First-principles data

We ran optB88-vdW on YSeI (No. 59) (-1% (001) biaxial strain) and found that its lowest optical phonon at the zone centre (negative if imaginary) is 40.50 cm⁻¹. When Cs2NaInH6 (Fm-3m) (at 3 GPa) is calculated with DFT-r2SCAN, the lowest optical phonon at the zone centre (negative if imaginary) is 86.46 cm⁻¹, the mean electronic relative permittivity is 3.794, the long-wavelength refractive index (mean over directions) is 1.948 and the birefringence (extraordinary less ordinary index) is 0.000. We ran SevenNet-l3i5 (machine-learned potential) on Zn4MgSe5 (No. 82) and found that its lowest optical phonon at the zone centre (negative if imaginary) is 68.20 cm⁻¹. When Ge5C3 (No. 160) is calculated with PET-OMAD-S (machine-learned potential), the lowest optical phonon at the zone centre (negative if imaginary) is 38.88 cm⁻¹. When Ga2Sb (No. 194) (+1.2% uniaxial deformation along [0001]) is calculated with DFT-r2SCAN, the lowest optical phonon at the zone centre (negative if imaginary) is -60.52 cm⁻¹. We ran DFT-PBEsol on Mo3TaTi2 (No. 156) and found that its lowest optical phonon at the zone centre (negative if imaginary) is 139.2 cm⁻¹, its resistivity from phonons at 300 K (in the basal plane) is 25.11 μΩ cm, its resistivity from phonons at 300 K (along c) is 21.21 μΩ cm, its electron-phonon coupling constant λ is 0.530 and its electrons' mean free path at 300 K is 3.809 nm. When Cu2TaAg (No. 187) is calculated with PET-OMAD-S (machine-learned potential), the lowest optical phonon at the zone centre (negative if imaginary) is 54.13 cm⁻¹. We ran DFT-PBEsol on Mg4SSe3 (No. 221) and found that its lowest optical phonon at the zone centre (negative if imaginary) is 80.30 cm⁻¹. We ran PET-OMat-S (machine-learned potential) on Al2Ga2N3As (No. 35) (in the Ga2Al2N3P lattice) and found that its lowest optical phonon at the zone centre (negative if imaginary) is 125.3 cm⁻¹. We ran Tersoff (force field) on silicon dioxide (SiO2) (No. 5) ((010) in-plane biaxial strain of -2.4%, no out-of-plane cell relaxation) and found that its lowest optical phonon at the zone centre (negative if imaginary) is 57.13 cm⁻¹. When Au5Pt (No. 65) (-3.6% (100) biaxial strain) is calculated with EAM (force field), the lowest optical phonon at the zone centre (negative if imaginary) is 59.70 cm⁻¹. When SnAu4La (No. 191) is calculated with PET-OMat-S (machine-learned potential), the lowest optical phonon at the zone centre (negative if imaginary) is 28.36 cm⁻¹. We ran DFT-PBEsol on CaLu2SnO6 (R3) and found that its lowest optical phonon at the zone centre (negative if imaginary) is 118.3 cm⁻¹, its mean electronic relative permittivity is 4.177, its long-wavelength refractive index (mean over directions) is 2.044 and its birefringence (extraordinary less ordinary index) is -0.060. We ran rVV10 on W2Se3Te (No. 156) (-3% (0001) biaxial strain) and found that its lowest optical phonon at the zone centre (negative if imaginary) is 21.23 cm⁻¹. We ran MACE-MPA-0 (machine-learned potential) on A15 triniobium tin (No. 223) (-2% uniaxial deformation along [111]) and found that its lowest optical phonon at the zone centre (negative if imaginary) is 75.82 cm⁻¹. We ran DFT-r2SCAN on B4P2AsSb (No. 115) and found that its lowest optical phonon at the zone centre (negative if imaginary) is 132.1 cm⁻¹.